- SnSr2O2S2 [C2/m], 300 K: r2SCAN lattice thermal conductivity κL in the a direction 3.5 W/mK, b-direction phonon thermal conductivity kph 4.3 W/mK, lattice part of the thermal conductivity along c 3.3 W/mK
- ZnCr2Se2S2 [F-43m], at 300 K: r2SCAN phonon thermal conductivity 13 W/mK, lattice thermal conductivity without isotope scattering 14 W/mK, κ_lat (grain size 100 nm) 5.0 W/mK, lattice thermal diffusivity αL 6.9 mm²/s, volumetric specific heat at constant volume 1.95 MJ/(m³ K), heat-capacity-weighted anharmonic linewidth (% of frequency) 0.72
- ZnPSeS2 [C2/m], 300 K: r²SCAN+rVV10 lattice thermal conductivity κL in the a direction 1.2 W/mK, b-direction phonon thermal conductivity kph 1.5 W/mK, lattice part of the thermal conductivity along c 0.97 W/mK
- NiP2O6 [C2/c], 300 K: r²SCAN+U phonon thermal conductivity 8.0 W/mK, lattice thermal conductivity without isotope scattering 8.0 W/mK, κ_lat (grain size 100 nm) 5.8 W/mK, lattice thermal diffusivity αL 3.4 mm²/s, volumetric specific heat at constant volume 2.34 MJ/(m³ K), heat-capacity-weighted anharmonic linewidth (% of frequency) 1.5
- CuAg2F6 [P21/c], 300 K: r2SCAN lattice thermal conductivity κL in the a direction 1.8 W/mK, b-direction phonon thermal conductivity kph 1.7 W/mK, lattice part of the thermal conductivity along c 1.7 W/mK
- Ga2AuAgTe4 [I-4], 300 K: r²SCAN+rVV10 lattice thermal conductivity κL in the a direction 0.60 W/mK, b-direction phonon thermal conductivity kph 0.60 W/mK, lattice part of the thermal conductivity along c 0.46 W/mK
- farringtonite-type MgCo2P2O8, 600 K: r²SCAN+U phonon thermal conductivity 2.4 W/mK, lattice thermal conductivity without isotope scattering 2.4 W/mK, κ_lat (grain size 100 nm) 2.1 W/mK, lattice thermal diffusivity αL 0.82 mm²/s, volumetric specific heat at constant volume 2.93 MJ/(m³ K), heat-capacity-weighted anharmonic linewidth (% of frequency) 4.1
- ZnFeCrO4 [Imma], at 300 K: r²SCAN+U lattice thermal conductivity κL in the a direction 26 W/mK, b-direction phonon thermal conductivity kph 28 W/mK, lattice part of the thermal conductivity along c 26 W/mK
- Ca3TeSe2 [P-3m1], 300 K: r²SCAN+rVV10 lattice thermal conductivity κL in the a direction 7.3 W/mK, b-direction phonon thermal conductivity kph 7.3 W/mK, lattice part of the thermal conductivity along c 7.4 W/mK
- NbIrBa2O6 [Fm-3m], 600 K: r2SCAN phonon thermal conductivity 4.4 W/mK, lattice thermal conductivity without isotope scattering 4.5 W/mK, κ_lat (grain size 100 nm) 3.5 W/mK, lattice thermal diffusivity αL 1.5 mm²/s, volumetric specific heat at constant volume 2.91 MJ/(m³ K), heat-capacity-weighted anharmonic linewidth (% of frequency) 3.6
- Ca2ZrSnO6 [R3], at 300 K: r2SCAN phonon thermal conductivity 7.7 W/mK, lattice thermal conductivity without isotope scattering 7.7 W/mK, κ_lat (grain size 100 nm) 4.9 W/mK, lattice thermal diffusivity αL 3.0 mm²/s, volumetric specific heat at constant volume 2.54 MJ/(m³ K), heat-capacity-weighted anharmonic linewidth (% of frequency) 2.1
- Zn3YN3 [P63/mmc], 600 K: r2SCAN phonon thermal conductivity 3.2 W/mK, lattice thermal conductivity without isotope scattering 3.3 W/mK, κ_lat (grain size 100 nm) 2.8 W/mK, lattice thermal diffusivity αL 1.0 mm²/s, volumetric specific heat at constant volume 3.18 MJ/(m³ K), heat-capacity-weighted anharmonic linewidth (% of frequency) 6.0